Computed values

[r2SCAN] SnAu9Ca2 [R-3m, #166]: CIE 1976 lightness = 81, CIE a* = 5, b* (CIELAB color) = 4, colour coordinate C* (CIELAB) = 6
[r2SCAN] ZnAu4Sc2Y [R-3m, #166]: electric field gradient Vzz at Y = -5.59 ×10²¹ V/m², EFG asymmetry parameter η at the Y site = 0.00, electric field gradient Vzz at Sc = 3.74 ×10²¹ V/m², EFG asymmetry parameter η at the Sc site = 0.00, modulus of the scandium nuclear quadrupole coupling e²Qq/h = 19.9 MHz, highest ν_NQR(Sc) = 4.26 MHz
[HLE17] Ba2CN2Cl2 [C2/m] (remark: doubtful): directional harmonic mean hole mass ⟨1/mh*⟩⁻¹ = 3.560 m_0
[r2SCAN+rVV10] Rb2NaAlAs2 [Ibam]: distance between the nearest aluminum and arsenic atoms = 2.54 angstrom, distance between the nearest sodium and arsenic atoms = 2.95 angstrom, distance between the nearest rubidium and arsenic atoms = 3.46 angstrom
[B1WC] CuAgSr2S2F2 [P-4m2, #115]: strong-absorption onset (α = 10 μm⁻¹) = 4.016 eV, optical reflectivity at a wavelength of 589 nm = 15.55 %, real refractive index (589 nm) = 2.302, k at 589 nm = 0.000, real refractive index (193 nm) = 2.451, k at 193 nm = 1.488
[r2SCAN with spin–orbit coupling] Ag2AlF5 [Immm], holes (remark: The holes are so heavy that they may hop rather than move in bands, which the calculation assumes): (PF/τ)_max (300 K) = 9.7 ×10¹⁰ W/(m K² s), (PF/τ)_max (600 K) = 15 ×10¹⁰ W/(m K² s), (PF/τ)_max (900 K) = 16 ×10¹⁰ W/(m K² s)
[r2SCAN+rVV10 with HSE06 band edges] Bi2ZnBa2 [Ibam, #72], K on the Ba site (K_Ba): (0/-) level relative to the valence band maximum = 0.01 eV, (0/-) level's depth below the conduction band minimum = 0.54 eV
[PBEsol] HfCoGe [Pnma], (001) surface, 3.6 Å film: near-Fermi-level density of states (DOS, window half-width ≈ 0.2 eV) = 0.742 states/eV per atom
[r2SCAN+rVV10] Bi2MgLa [P4/nmm, #129] (remark: metallic, and in good metals electrons carry most of the heat): Pugh's ratio B/G = 1.86, longitudinal wave velocity = 3.27 km s⁻¹, transverse elastic wave velocity vt = 1.83 km s⁻¹, average sound velocity = 2.04 km s⁻¹, Debye temperature TD = 195 K, minimal lattice thermal conductivity (k_min) = 0.40 W m⁻¹ K⁻¹
[r2SCAN+rVV10 with HSE06 band edges] ordered Mg0.2Cd0.8Te [R3m, #160], Te antisite on the Cd site (Te_Cd), 3a site, fractional coordinates 0, 0, 0.4, growth limit where the defect forms most readily (remark: further charges may be stable): formation energy with the Fermi level at midgap = 1.59 eV
[r2SCAN] Ga3Al3Rh4Ir2 [Pmmm, #47], (1+1) SL: mean Al–neighbor distance (8 nearest neighbors) = 2.589 angstrom
[PET-MAD-S 1.6 (machine-learned potential)] AuTa4C2As [P-6m2, #187], biaxially strained by -0.8% in the (0001) plane: atomic volume = 14.4 Å3/atom
[r2SCAN+rVV10] ZnK2Te2 [Ibam, #72]: number of electrons in occupied 3p states per K atom = 6.0, normalized first moment of the occupied K 3p projected density of states about the VBM = -13.67 eV, number of electrons in occupied 3d states per Zn atom = 10, normalized first moment of the occupied Zn 3d projected density of states about the VBM = -6.42 eV, number of electrons in occupied 5s states per Te atom = 1.8, normalized first moment of the occupied Te 5s projected density of states about the VBM = -9.98 eV
[r2SCAN] HfRuRhGa [F-43m]: ε2 at 0.5 eV excluding the intraband (Drude) term = 31, ε2 at 0.75 eV excluding the intraband (Drude) term = 28, ε2 at 1 eV excluding the intraband (Drude) term = 29, ε2 at 1.25 eV excluding the intraband (Drude) term = 26, ε2 at 1.5 eV excluding the intraband (Drude) term = 25, ε2 at 2 eV excluding the intraband (Drude) term = 22
[r2SCAN] ZnCu2 [Cmmm, #65]: electric field gradient Vzz at Zn = -0.63 ×10²¹ V/m², EFG asymmetry parameter η at the Zn site = 0.26, modulus of the zinc nuclear quadrupole coupling e²Qq/h = 1.86 MHz, highest ν_NQR(Zn) = 0.552 MHz
[r2SCAN+rVV10] SnLaRbS4 [P21/m, #11]: electric field gradient Vzz at Rb = 1.83 ×10²¹ V/m², EFG asymmetry parameter η at the Rb site = 0.50, modulus of the rubidium nuclear quadrupole coupling e²Qq/h = 5.90 MHz, highest ν_NQR(Rb) = 3.07 MHz, electric field gradient Vzz at La = 10.4 ×10²¹ V/m², EFG asymmetry parameter η at the La site = 0.96
[AM05] Co4RhNb [F-43m, #216], magnetic configuration: parallel: net magnetization = 0.90 μB/atom
[r2SCAN+rVV10] Bi2Te2BrCl [P3m1, #156]: electric field gradient Vzz at Br = 4.34 ×10²¹ V/m², EFG asymmetry parameter η at the Br site = 0.00, modulus of the bromine nuclear quadrupole coupling e²Qq/h = 32.4 MHz, highest ν_NQR(Br) = 16.2 MHz, electric field gradient Vzz at Cl = -0.088 ×10²¹ V/m², EFG asymmetry parameter η at the Cl site = 0.00
[r2SCAN] (001)-oriented Al2Pt8Rh surface [C2/m, #12], d_slab = 5.9 Å: average nearest-neighbor distance = 2.577 angstrom, film thickness (nucleus to nucleus) = 5.090 angstrom, minimum nearest-neighbour distance = 2.532 angstrom
[HSE06] zinc aluminate spinel, C on the Zn site (C_Zn), 1-in-8 replacement: calculated largest energy gap near the Fermi level = 4.156 eV, calculated E_LUMO − E_HOMO = 4.156 eV
[HSE06] TaZr4Sc3N8 [R-3m, #166]: calculated band gap = 0.00 eV
[LDA] Ga5N4As [Imm2, #44], keeping the Al5N4As lattice: near-Fermi-level density of states (DOS, window half-width ≈ 0.2 eV) = 0.080 states/eV per atom
[TM] Co4IrTa [F-43m, #216]: atomic volume = 12.1 Å3/atom
[DD-RSH-CAM] ordered Mg0.75Cd0.25Te [P-43m, #215], Cd antisite on the Te site (Cd_Te) (remark: further charges may be stable): (0/-) level relative to the valence band maximum = 2.73 eV, (0/-) level's depth below the conduction band minimum = 0.61 eV
[r2SCAN] BaBiO3 (barium bismuthate) [Imma, #74]: λ at the reflectance dip = 680 nm, reflectivity at the dip wavelength = 1 %
[r2SCAN with spin–orbit coupling] Co2Ni2Pt [C2/m]: orbital magnetic moment of cobalt with spins along the b axis = 0.076 Bohr magnetons, orbital moment per Co atom for M ∥ [0.53 0 1] = 0.075 Bohr magnetons, orbital moment per Pt atom for M ∥ [0.53 0 1] = 0.095 Bohr magnetons
[r2SCAN+D3(BJ)] Sn2SSeTe2 [P3m1, #156], biaxially strained by +2% in the (0001) plane: (0001) out-of-plane strain = -2.505 %
[r2SCAN+U] CoSnS2O8 [P-1, #2]: atomic volume = 13.1 Å3/atom
[r2SCAN] LaPdSbO6 [P312]: maximum squared thickness-shear coupling factor = 2.6 %, maximum e31,f of a clamped film = 0.68 C/m², maximum piezoelectric energy-harvesting figure of merit (FOM) = 3.4 GPa
[r2SCAN+rVV10 shifted to the HSE06 gap] C4H12CaO10 [P-1, #2]: static refractive index n(0) = 1.56, ion-clamped dielectric constant = 2.43, real refractive index (589 nm) = 1.57, long-wavelength refractive-index anisotropy = 0.112, birefringence at 589 nm = 0.117, Abbe no. = 64
[r2SCAN with HSE06 band edges] HgCu2O4 [I41/a, #88], Cr on the Cu site (Cr_Cu) (remark: further charges may be stable): (3+/2+) level's depth below the conduction band minimum = 1.48 eV, (2+/+) level relative to the valence band maximum = 0.63 eV, (2+/+) level's depth below the conduction band minimum = 0.97 eV
[r2SCAN+rVV10] Rb3OF [C2/c, #15]: electric field gradient Vzz at O = -1.36 ×10²¹ V/m², EFG asymmetry parameter η at the O site = 0.74, modulus of the oxygen nuclear quadrupole coupling e²Qq/h = 0.841 MHz, highest ν_NQR(O) = 0.232 MHz